DFT results

We ran r2SCAN on Ca$_{26}$BiS$_{27}$ (I4/mmm, tetragonal) and found that its unit cell volume (Z = 2) is 2517 Å³. We ran PET-MAD-S 1.6 (machine-learned potential) on Rh$_2$Pd$_3$ (R$\bar{3}$m, rhombohedral) and found that its unit cell volume (hexagonal axes) is 216.2 Å³ and its number of formula units Z is 3. When BeHg3S2Te2 (Cm) is calculated with PET-OMat-S (machine-learned potential), the volume of the unit cell (Z = 2) is 450.1 Å³. We ran SevenNet-0 (machine-learned potential) on Co$_4$GeP (P$\bar{6}$m2, hexagonal) and found that its cell volume (6 atoms) is 66.42 Å³. When gamma-Nb4N3 (I4/mmm) is calculated with PBEsol, the unit cell volume is 163.0 Å³, the number of formula units Z is 2 and the volume per atom is 11.64 Å³. We ran r2SCAN on TiMnRu$_2$ (Fm$\bar{3}$m, cubic) and found that its volume of the conventional unit cell (16 atoms) is 223.7 Å³. We ran HSE06 on Si$_4$Ge$_3$Sn (Cm, monoclinic) and found that its conventional cell volume is 376.0 Å³ and its number of formula units Z is 2. When InBAl$_4$N$_6$ (Cm, monoclinic) is calculated with PBEsol, the unit cell volume is 248.7 Å³ and the number of atoms in the cell is 24. When MnOBr (Pmmn, orthorhombic) is calculated with LDA, the volume of the unit cell (6 atoms) is 100.7 Å³ and the volume per atom is 16.78 Å³. We ran r2SCAN on Ca$_2$PdRh (Fm$\bar{3}$m, cubic) and found that its unit cell volume (Z = 4) is 325.8 Å³. We ran PET-OMAD-S (machine-learned potential) on In$_2$PAs (Cm, monoclinic) and found that its unit cell volume is 642.5 Å³, its number of formula units Z is 6 and its volume per atom is 26.77 Å³. When UScC$_2$ (R$\bar{3}$m, rhombohedral) is calculated with r2SCAN, the cell volume V (hexagonal axes) is 173.5 Å³ and the number of atoms in the cell is 12. We ran r2SCAN on Mg$_4$Ag$_2$Au$_4$InHg (P2/m, monoclinic) and found that its unit-cell volume (12 atoms) is 219.6 Å³ and its volume per atom is 18.30 Å³. When LaRh$_2$Ge$_7$ (Cmmm, orthorhombic) is calculated with r2SCAN, the conventional cell volume is 1589 Å³ and the number of formula units Z is 8. When praseodymium orthoaluminate (PrAlO$_3$) (I4/mcm, tetragonal) is calculated with r2SCAN, the unit cell volume (20 atoms) is 214.8 Å³ and the volume per atom is 10.74 Å³. We ran r2SCAN+rVV10 on Ba2CdSi2 (Immm) and found that its unit-cell volume (10 atoms) is 288.5 Å³ and its volume per atom is 28.85 Å³. When SrPt2In2 (I4/mmm) is calculated with r2SCAN+rVV10, the volume of the unit cell (Z = 2) is 227.7 Å³ and the volume per atom is 22.77 Å³. We ran r2SCAN+SOC on HfMo$_2$Si$_2$C$_5$ (R3m, rhombohedral) and found that its unit-cell volume (hexagonal axes) is 373.0 Å³ and its number of atoms in the cell is 30. We ran PBE on NiCd$_2$ZnSe$_4$ (Pm, monoclinic) and found that its unit cell volume is 204.9 Å³ and its number of formula units Z is 1. We ran GAM on barium diazenide (BaN$_2$) (I4/mmm, tetragonal) and found that its volume of the conventional unit cell is 116.9 Å³, its number of formula units Z is 2 and its volume per atom is 19.48 Å³. When VCoSi (F$\bar{4}$3m, cubic) is calculated with PBEsol, the unit-cell volume is 155.3 Å³, the number of formula units Z is 4 and the volume per atom is 12.95 Å³. When Au$_3$VS$_3$Te (R3m, rhombohedral) is calculated with SevenNet-l3i5 (machine-learned potential), the unit cell volume (hexagonal axes) is 698.2 Å³ and the number of atoms in the cell is 24. When Cu4ZrS4 (I-42m) is calculated with r2SCAN+D3(BJ), the unit cell volume is 323.9 Å³ and the number of formula units Z is 2. When AgZn6Ga8 (R-3) is calculated with r2SCAN, the unit cell volume (hexagonal axes) is 764.1 Å³ and the number of atoms in the cell is 45. When CaPdF$_4$ (I4/mcm, tetragonal) is calculated with r2SCAN, the unit cell volume is 321.8 Å³ and the number of atoms in the cell is 24. When Y$_2$PdCd (P4/mmm, tetragonal) is calculated with BEEF-vdW, the conventional cell volume is 97.16 Å³ and the number of atoms in the cell is 4. We ran HSE06 on AgSnCl$_3$ (R$\bar{3}$, rhombohedral) and found that its unit cell volume (hexagonal axes, 30 atoms) is 857.0 Å³. We ran SG4 on BeZn$_3$S$_4$ (I$\bar{4}$2m, tetragonal) and found that its volume of the unit cell is 284.2 Å³, its number of atoms in the cell is 16 and its volume per atom is 17.76 Å³. We ran r2SCAN on Ni$_5$Si (P$\bar{6}$2m, hexagonal) and found that its conventional cell volume is 62.44 Å³ and its number of atoms in the cell is 6. We ran PBEsol on HfTa$_2$Se$_4$ (C2/m, monoclinic) and found that its unit cell volume is 278.9 Å³ and its number of atoms in the cell is 14. We ran PET-MAD-S 1.6 (machine-learned potential) on Ba$_2$Pt$_2$In (C2/c, monoclinic) and found that its unit cell volume is 551.1 Å³ and its number of formula units Z is 4. We ran HSE12s on europium dicarbide (EuC$_2$) (C2/c, monoclinic) and found that its cell volume V is 225.8 Å³ and its number of formula units Z is 4.